DFT results

At the r2SCAN level, Ba4RuIr2O10(010) surface in Cmc2_1 (top layer 2 O, then 2 Ba and RuIrO2) shows an outward relaxation of surface O atoms relative to the slab center of -0.02 Å.
According to r2SCAN, Y12Fe6Zn in Im-3 has a V/N of 24.7 Å3/atom.
At the r2SCAN level, Mg3RuIr2Sn3 in P-62m shows a shortest Ru–Sn distance of 2.69 Å, a shortest Ir–Sn distance of 2.72 Å and a shortest Mg–Ir distance of 2.85 Å.
According to r2SCAN, TbRh2B2C in I4/mmm has an interband ε2 at 0.5 eV of 22, an interband ε2 at 0.75 eV of 26, an interband ε2 at 1 eV of 25, an interband ε2 at 1.25 eV of 22, an interband ε2 at 1.5 eV of 19 and an interband ε2 at 2 eV of 17.
According to PET-OMat-S (machine-learned potential), HfNb2WC4 in Cm has a shear modulus (VRH average) of 161.6 GPa, a VRH Young's modulus of 407.2 GPa, a Voigt-Reuss-Hill Poisson ratio ν_VRH of 0.260, a polycrystalline longitudinal elastic wave velocity vl of 6.775 km s⁻¹, a transverse wave speed cT in a polycrystalline solid of 3.860 km s⁻¹ and a θD from elastic constants of 567.4 K.
According to HISS, the (010) surface of Sr3Au4Al2 in C2/m (4.6 Å film) has a work function of 3.09 eV.
At the r2SCAN with HSE06 band edges level, Cd-site In in wurtzite-stannite copper cadmium germanium sulfide in Pmn2_1 shows a (+1/0) defect level above the top of the valence band of 1.57 eV and a (+1/0) defect level below the bottom of the conduction band of 0.10 eV.
According to r2SCAN, Ta5VIr2 in P-4m2 has a ratio of absorption cross-section to particle volume for a small sphere suspended in water at wavelengths of 400 to 700 nm of 9.3 μm²/μm³ and a ratio of absorption cross-section to particle volume for a small sphere suspended in water at wavelengths of 700 to 1350 nm of 3.2 μm²/μm³.
At the r2SCAN level, Pd9CuIn2 in P4/mmm shows a main component Vzz of the EFG tensor at Cu of 0.13 ×10²¹ V/m², an asymmetry parameter of the electric field gradient at Cu of 0.00, a size of the Cu NMR quadrupolar coupling CQ of 0.690 MHz, a highest NQR transition frequency for Cu of 0.345 MHz, a main component Vzz of the EFG tensor at In of -0.48 ×10²¹ V/m² and an asymmetry parameter of the electric field gradient at In of 0.00.
According to PBEsol, Cu-site Sc in CaCu2O3 in Pmmn (doped with 25% scandium) (remark: doubtful) has a DOS within ~0.4 eV of EF of 0.252 states/eV per atom.
At the r2SCAN level, CdSnSiO5 in C2/c (-0.8% uniaxial strain along [001]) shows a d_max from Cd to its first coordination shell of 2.464 Å and an average lateral strain of 0.097 %.
According to r2SCAN, Lu2Sc2Si2C in I4/mmm has a ΔHf of -0.83 eV/atom.